DFT results

1. Sn$_{4}$AuNi (space group P4/mmm): PBEsol+DMFT Sommerfeld constant 6.162 mJ/(mol K²)
2. MnBi$_{12}$O$_{20}$ (space group C2): r2SCAN+U phonon entropy at 50 K 145 J/(mol K), phonon entropy at 100 K 356 J/(mol K), phonon entropy at 200 K 700 J/(mol K), phonon entropy at 298 K 957 J/(mol K), phonon entropy at 600 K 1478 J/(mol K), phonon entropy at 1000 K 1888 J/(mol K)
3. Sn$_{2}$CrBa$_{3}$O$_{9}$ (space group C2/m): r2SCAN+U phonon entropy at 50 K 21 J/(mol K), phonon entropy at 100 K 86 J/(mol K), phonon entropy at 200 K 226 J/(mol K), phonon entropy at 298 K 340 J/(mol K), phonon entropy at 600 K 574 J/(mol K), phonon entropy at 1000 K 759 J/(mol K)
4. Fe$_{2}$HfP$_{2}$ (space group P2$_{1}$/m): r²SCAN hull distance 119 meV/atom, atomisation energy per atom 5.16 eV per atom, total DOS at the Fermi energy 0.41 per eV per atom, bare Sommerfeld coefficient 4.80 mJ/(mol K²), density 9.25 g/cc, heat of formation with spin-orbit effects included -0.665 eV per atom
5. C$_{6}$H$_{12}$Li$_{2}$O$_{12}$S$_{2}$ (space group P-1): r2SCAN+rVV10 C$_{V}$ at 50 K 61 J/(mol K), C$_{V}$ at 100 K 156 J/(mol K), C$_{V}$ at 200 K 306 J/(mol K), C$_{V}$ at 298 K 411 J/(mol K), C$_{V}$ at 600 K 595 J/(mol K), C$_{V}$ at 1000 K 697 J/(mol K)
6. Au$_{6}$Mg$_{5}$Ge (space group Cmmm): r²SCAN hull distance 58 meV/atom, atomisation energy per atom 3.22 eV per atom, total DOS at the Fermi energy 0.29 per eV per atom, bare Sommerfeld coefficient 8.2 mJ/(mol K²), density 10.85 g/cc, heat of formation with spin-orbit effects included -0.473 eV per atom
7. BiLiBr$_{4}$ (space group C2/m): r2SCAN+rVV10, harmonic upper edge divided by lower edge of the lowest-frequency gap in the r2SCAN phonon spectrum (set to 1 without a gap) 1, zero-point vibrational energy (ZPVE) from the r2SCAN meta-GGA 20.4 meV/atom, DFT (r2SCAN) vibrational entropy at T = 298 K 274.2 J/(mol K)
8. W2Ni5Ir2 (space group P-1): r²SCAN hull distance 116 meV/atom, atomisation energy per atom 6.01 eV per atom, total DOS at the Fermi energy 0.80 per eV per atom, bare Sommerfeld coefficient 16.92 mJ/(mol K²), density 15.4 g/cc, heat of formation with spin-orbit effects included -0.074 eV per atom